First-principles data

BEEF-vdW against the same mixture relaxed again gives Pt3Hf3Sb4 (space group I-43d) (compare: mixture) a BEEF-vdW energy relative to the mixture of competing phases of 77 meV per atom.